Compound  Space group  Theory  Result
AuCsSe2  P4/mbm  r2SCAN  conventional cell volume 263.4 Å³; number of atoms in the cell 8
PdKCsSi2  P-6m2  PBEsol  conventional cell volume 198.2 Å³; number of formula units Z 1
Bi2Te2Se  P2/m  RPBE+D3  conventional cell volume (10 atoms) 335.6 Å³; volume per atom 33.56 Å³
As8Te3  R-3m  r2SCAN+rVV10  conventional cell volume (hexagonal axes) 806.9 Å³; number of atoms in the cell 33
PtRu  P-6m2  PET-OMat-S (machine-learned potential)  conventional cell volume 29.40 Å³; number of formula units Z 1; volume per atom 14.70 Å³
Hf3ScC4  Pm-3m  r2SCAN  conventional cell volume 100.1 Å³; number of atoms in the cell 8; volume per atom 12.51 Å³
ordered Sr0.5Ca0.5  P4/mmm  PBEsol  conventional cell volume 87.76 Å³; number of atoms in the cell 2; volume per atom 43.88 Å³
ordered GaP0.5Sb0.5  P-4m2  PBE  conventional cell volume (4 atoms) 100.7 Å³; volume per atom 25.17 Å³